First-principles data

Compound & Space group & Method & Result \\
\hline
Hf$_{2}$SnSiO$_{8}$ & I-4m2 & DFT (PBEsol) & volume of the conventional unit cell 283.9 Å³; number of atoms in the cell 24; volume per atom 11.83 Å³ \\
TiP-type ZrAs & P63/mmc & DFT (LDA) & unit cell volume (Z = 4) 157.6 Å³ \\
MgHf$_{4}$S$_{8}$ (magnesium hafnium sulfide) & F-43m & r2SCAN+rVV10 & unit cell volume 1133 Å³; number of atoms in the cell 52 \\
B11 ZrAg & P4/nmm & optB88-vdW & conventional cell volume 80.70 Å³; number of formula units Z 2; volume per atom 20.17 Å³ \\
WTiAl10 & P312 & r2SCAN+rVV10 & unit cell volume 184.6 Å³; number of formula units Z 1; volume per atom 15.38 Å³ \\
Sr2MnNbO6 & I4/mmm & PBE+U & unit cell volume (Z = 2) 260.8 Å³; volume per atom 13.04 Å³ \\
HfTa$_{2}$C (hafnium tantalum carbide) & R-3m & DFT (r2SCAN) & unit cell volume (hexagonal axes) 190.7 Å³; number of formula units Z 3 \\
Ba4RhAu & C2/m & hybrid DFT (HSE06) & volume of the unit cell 566.7 Å³; number of formula units Z 2 \\
AgBGeS$_{4}$ & I-4 & WC & volume of the conventional unit cell 277.7 Å³; number of formula units Z 2 \\
intermetallic TaWMo & I4mm & DFT (r2SCAN) & unit cell volume (6 atoms) 98.22 Å³; volume per atom 16.37 Å³ \\
Ru4Al3Si & Im-3m & DFT (LDA) & cell volume (Z = 2) 202.1 Å³ \\
PtPdS4 & C2/m & rev-vdW-DF2 & volume of the conventional unit cell 237.0 Å³; number of atoms in the cell 12 \\
In$_{2}$Ga$_{3}$BP$_{6}$ & Pmm2 & DFT (r2SCAN) & cell volume V (Z = 1) 244.5 Å³; volume per atom 20.37 Å³ \\
ZnTe2O5 & Pbcn & DFT (r2SCAN) & unit cell volume (32 atoms) 468.8 Å³ \\
spinel MgIn2O4 & Fd-3m & DFT (PBEsol) & unit cell volume 717.7 Å³; number of atoms in the cell 56; volume per atom 12.82 Å³ \\
Bi$_{2}$Se$_{2}$S & Pnma & r2SCAN+rVV10 & unit-cell volume (20 atoms) 540.8 Å³ \\